Computed values

1. (NH4)3Fe(PO3F)2F2 [P21/m]: r2SCAN+U+rVV10 field gradient Vzz (Fe) -1.67 ×10²¹ V/m², field gradient's asymmetry (Fe) 0.05
2. Sr(OH)<sub>2</sub> [Pnma]: revTPSS formation energy -1.75 eV per atom [lab value: formation enthalpy -968.89 kJ/mol (single crystal, 298.15 K, evaluated value, derived via liquid data, dissociation pressure)]